Computed values

According to HSE06 hybrid DFT, triclinic Cu₅O₂(PO₄)₂ (P1̄) has a frequency of the strongest infrared line in HSE06 of 1070 cm⁻¹, a strength of the strongest infrared line in HSE06 of 2191 km/mol per formula unit, a strength per volume of all the infrared lines in HSE06 of 55.78 km/mol per Å³, a share of the strongest infrared line in the strength of all, in HSE06 of 20 % and a highest vibration at Γ, without the longitudinal shift, in HSE06 of 1085 cm⁻¹.